First-principles data

SrAgAsO4 [Cmcm] by r2SCAN -> O 2p orbital occupancy per atom 5.1, band center ε_2p − E<sub>VBM</sub> of occupied O states -3.08 eV
tetragonal BaMgAsH [P4/nmm] by PBEsol -> lowest zone-center optical phonon frequency (negative if imaginary) 74.32 1/cm
TaAs<sub>2</sub>(100)/Sr<sub>2</sub>NI(0001) stack by r2SCAN+rVV10 (remark: this method failed a lab check: work of separation) -> work of separation 0.30 J/m²
tetragonal scheelite BiVO4 [I41/a] by HSE06 -> calculated energy gap 3.3 eV